{"formula": "ScNdGe", "sg": "I4/mmm, no. 139", "xc": "r2SCAN", "√⟨u_c²⟩ of Nd at 298 K [Å]": 0.077, "root mean square atomic displacement (Nd, ⊥ c, 298 K) [Å]": 0.085, "√⟨u_c²⟩ of Sc at 298 K [Å]": 0.102, "root mean square atomic displacement (Sc, ⊥ c, 298 K) [Å]": 0.089, "√⟨u_c²⟩ of Ge at 298 K [Å]": 0.082, "root mean square atomic displacement (Ge, ⊥ c, 298 K) [Å]": 0.084}
{"formula": "green phase CuHo2BaO5", "xc": "r2SCAN", "root-mean-square displacement of barium atoms along a at 298 K [Å]": 0.078, "√⟨u_b²⟩ of Ba at 298 K [Å]": 0.079, "√⟨u_c²⟩ of Ba at 298 K [Å]": 0.091, "root-mean-square displacement of holmium atoms along a at 298 K [Å]": 0.059, "√⟨u_b²⟩ of Ho at 298 K [Å]": 0.061, "√⟨u_c²⟩ of Ho at 298 K [Å]": 0.061}
{"formula": "sodium oxalate", "sg": "P2_1/c, no. 14", "xc": "r2SCAN", "root-mean-square displacement of oxygen atoms along a at 298 K [Å]": 0.149, "√⟨u_b²⟩ of O at 298 K [Å]": 0.114, "√⟨u_c²⟩ of O at 298 K [Å]": 0.118}
{"formula": "GdCuS2", "sg": "P21/c", "xc": "r2SCAN", "root-mean-square displacement of gadolinium atoms along a at 298 K [Å]": 0.085, "√⟨u_b²⟩ of Gd at 298 K [Å]": 0.077, "√⟨u_c²⟩ of Gd at 298 K [Å]": 0.084, "root-mean-square displacement of copper atoms along a at 298 K [Å]": 0.107, "√⟨u_b²⟩ of Cu at 298 K [Å]": 0.116, "√⟨u_c²⟩ of Cu at 298 K [Å]": 0.126}